DFT results

La3HgO (Imma) | r²SCAN+rVV10 | magnetic moment per formula unit 0.00 μB
Nb3MoB8 (P6/mmm) | r²SCAN | magnetic moment per formula unit 0.00 μB
orthorhombic MnPt4Zn5 (Pmma) | r²SCAN | magnetic moment per formula unit 0.00 μB
monoclinic SrSc4Si5O17 (P21/m) | r²SCAN0 | magnetic moment per formula unit 0.00 μB
hexagonal Sr3SnOS4 (P63/mmc) | r²SCAN | magnetic moment per formula unit 0.00 μB
LaCr2Ge2C (P4/mmm) | rev-vdW-DF2 (remark: another spin order may be lower) | magnetic moment per formula unit 2.54 μB
orthorhombic Ca6ZnSi2 (Immm) | r²SCAN | magnetic moment per formula unit 1.07 μB
MnGe3Te4 (R-3m) | r²SCAN (remark: another spin order may be lower) | magnetic moment per formula unit 5.00 μB
triclinic MnCu4C2S2 (P-1) | r²SCAN+rVV10 (remark: the magnetic order is undecided) | magnetic moment per formula unit 1.86 μB
orthorhombic Sc2VCr2Ge4 (Pnma) | r²SCAN | magnetic moment per formula unit 0.00 μB
triclinic YMoN2 (P-1) | r²SCAN | magnetic moment per formula unit 0.00 μB
VSi2O6 (C2/c) | r²SCAN+U (remark: the magnetic order is undecided) | magnetic moment per formula unit 1.00 μB
tetragonal PdAgGa2 (P4/mmm) | r²SCAN | magnetic moment per formula unit 0.00 μB
cubic BeSc2S4 (Fd-3m) | r²SCAN+rVV10 | magnetic moment per formula unit 0.00 μB
Ca2PF (Pmmn) | r²SCAN | magnetic moment per formula unit 0.00 μB
rhombohedral Tl2Ta3S6 (R32) | r²SCAN+rVV10 | magnetic moment per formula unit 0.00 μB
tetragonal Mn3ZnGa4 (P4/mmm) | r²SCAN | magnetic moment per formula unit 0.00 μB
tetragonal TaNi4P2 (P42/mnm) | r²SCAN+rVV10 | magnetic moment per formula unit 0.00 μB
Li4Mn2AgAs3 (Imm2) | r²SCAN | magnetic moment per formula unit 0.00 μB
NaAgO (I4/mmm) | r²SCAN+rVV10 | magnetic moment per formula unit 0.00 μB
trigonal Li2Pb2S3 (P-3m1) | r²SCAN+rVV10 | magnetic moment per formula unit 0.00 μB
tetragonal Sr2TaMoO6 (I4/m) | r²SCAN | magnetic moment per formula unit 0.00 μB
orthorhombic CoPt2Cu4 (Immm) | r²SCAN (remark: another spin order may be lower) | magnetic moment per formula unit 2.13 μB
Co3Ge2Si (P-62m) | r²SCAN | magnetic moment per formula unit 0.00 μB